First-principles data

tetragonal In5B2Sb7 [I-4m2] by r2SCAN meta-GGA -> unit-cell volume 835.9 Å³, number of atoms in the cell 28
Sc3GaN4 [Cmmm] by GGA-PBEsol -> volume of the conventional unit cell 173.0 Å³, number of atoms in the cell 16